DFT-PBEsol run on monoclinic Sc₅S₂ in #15 finished: DOS within ~0.4 eV of E_F = 1.022 states/eV per atom
AM05+U run on rhombohedral MgLi₃O in #166 finished: DOS within ~0.4 eV of E_F = 0.409 states/eV per atom